Cr3Fe in Cmcm, #63, under biaxial strain of -1.6% in the (001) plane by r²SCAN → volume 11.1 Å³/atom
rhombohedral graphite (carbon), P = 1 GPa by rev-vdW-DF2 → lowest q = 0 optical phonon frequency ν_opt (minus sign if imaginary) 852.3 cm⁻¹
LaAsO3 in P21/m, (10-1) surface, ending in As over 2 O by r²SCAN → surface energy γ 0.56 J m⁻²
Ag2Ta4O11 in R-3c, #167, interchange of one Ag atom and one Ta atom, charge: 0 by r²SCAN → antisite pair formation energy (nearby sites) 3.39 eV
sulvanite-type copper tantalum selenide by r²SCAN+rVV10 → shear modulus 26 GPa, elastic modulus 64 GPa
Mg14CoVO16 in Pmmm, #47 by HSE → calculated E_gap 2.45 eV
Sr2OI2 in Ibam, #72 by HSE → calculated E_gap 4.36 eV
SrCa3Ge2 in Pmc21, #26, calcium-site lithium, crystallographic site 2b, atomic coordinates (0.5, 0.18, 0.67) by r²SCAN with HSE06 band edges → transition level ε(-1/0) measured from the VBM 0.01 eV, transition level ε(-1/0) measured down from the CBM 0.81 eV
Cr2TiTe4(100) in C2/m, #12, top layer a half-occupied layer of Ti, then Te by r²SCAN+rVV10 → surface energy γ 0.89 J m⁻²
Y6ScIn2 in C2/m by r²SCAN → enthalpy of formation -0.27 eV per atom
Cd3ZnCl8 in R-3m by r²SCAN+rVV10 → EFG tensor eigenvalue V_zz for Cd 2.80 ×10²¹ V/m², electric field gradient asymmetry η at the cadmium nucleus 0.12, EFG tensor eigenvalue V_zz for Zn 0.46 ×10²¹ V/m², electric field gradient asymmetry η at the zinc nucleus 0.00, Zn quadrupolar coupling constant C_Q (absolute value) 1.36 MHz, highest Zn NQR frequency 0.408 MHz
spinel Tm2MgSe4 by r²SCAN (remark: 4f levels left out) → phonon-induced slope of E_g(T) at 300 K without thermal expansion -0.28 meV/K, zero-point vibrational correction to the bandgap without lattice expansion -97 meV, electron-phonon renormalization of the band gap at 300 K (fixed lattice) -148 meV
V4SnC2Sb in P-6m2, #187 by r²SCAN → DOS(E_F) 0.62 per eV per atom
zinc-blende GeSi, silicon-site magnesium, Δμ at the growth limit of lowest defect ΔH_f by r²SCAN with HSE06 band edges → formation energy for E_F in the middle of the band gap 2.31 eV
C25H35NO4 in P1, #1 by r²SCAN+rVV10 → single-crystal elastic constant C45 -0.3 GPa, single-crystal elastic constant C46 0.2 GPa, single-crystal elastic constant C56 -0.1 GPa
MnTi2GeO6 in R3 by r²SCAN+U → net magnetic moment μ 0.00 μB/atom
Th2(CN2)N2 in P-3m1, (10-11) surface by r²SCAN (remark: on (10−11), C next to Th, H to N) → energy of dissociatively adsorbed CH4 with adjacent fragments, using the r²SCAN functional 0.47 eV
Y2RhIr3Si4 in P-4m2 by r²SCAN → spectral width of the indefinite-permittivity range 0.00 eV, average interband ε₂ between 800 and 2500 nm 36
PdPt8In2 in Immm by r²SCAN → EFG tensor eigenvalue V_zz for Pd -1.22 ×10²¹ V/m², Pd quadrupolar coupling constant C_Q (absolute value) 19.4 MHz, highest Pd NQR frequency 5.79 MHz, EFG tensor eigenvalue V_zz for In -7.51 ×10²¹ V/m², electric field gradient asymmetry η at the indium nucleus 0.03
Na4PtO4 in I4/m by MACE-MPA-0 (machine-learned potential) → c44 13.95 GPa, maximum zone-centre vibrational frequency of the computational cell 589.2 cm⁻¹, Hill-averaged Poisson ratio 0.305, polycrystalline P-wave velocity 3.618 km s⁻¹, transverse wave speed c_T in a polycrystalline solid 1.916 km s⁻¹, Debye temperature derived from elastic moduli 265.5 K
CaMnO2 in P4/mmm, #123 by r²SCAN+U → enthalpy of formation -2.59 eV per atom
Zr2Ta3Ge4 in P21/c, #14, compare: elements by GGA-PBEsol → band gap calculated with the PBEsol functional 0.00 eV
Ba2Zn3 in R-3m, #166 by r²SCAN → enthalpy of formation -0.12 eV per atom
VMn3Pd12 in P4/mmm, #123 by r²SCAN → volume 14.8 Å³/atom
Ag2CoAlF7 in P-1, #2 by r²SCAN+U → frequency-pressure slope of the highest phonon mode 7.6 cm-1/GPa, Gruneisen parameter of the highest phonon mode 0.96, volumetric elastic modulus 78 GPa
Sm3(BO3)S3 in P-1, #2 by r²SCAN → dimensionless Fröhlich coupling strength for electrons 1.86, electron polaron binding energy 83 meV, electron polaron mass 0.92 m₀, hole Fröhlich coupling constant 1.90, polaron binding energy for holes 84 meV, m_pol (holes) 1.1 m₀
PtAl4Ge in P4/mmm by r²SCAN → lightness (L*) 75, a* coordinate in CIELAB color space -4, b* (CIELAB color) -9, chroma C* 10
ZnTiIrGa in F-43m, on the lattice of MgTiIrGa by BLYP → calculated E_gap 0.19 eV
monoclinic HfO2 in P21/c, Ba on Hf's site next to S on O's site by HSE (remark: Ba_Hf–S_O(+4) may not be converged; the host may rearrange around Ba_Hf(0)) → binding energy E_b (Ba_Hf× + S_O•••• → (Ba_Hf-S_O)••••, positive means attraction) 4.05 eV
majindeite (Mg2Mo3O8) by r²SCAN+U → enthalpy of formation -2.29 eV per atom
Zr3AsSe3 in I4132 by r²SCAN → bulk modulus K 74 GPa
MoGaGe in P3212, #153 by r²SCAN → ω_p 2.83 eV, v_F,rms 2.67 ×10⁵ m/s, interconnect figure of merit ρλ 18.0 ×10⁻¹⁶ Ω m², minimum unscreened plasma frequency 2.45 eV, Drude plasma energy (maximum over directions) 3.47 eV, resistivity × MFP along the best axis 12.4 ×10⁻¹⁶ Ω m²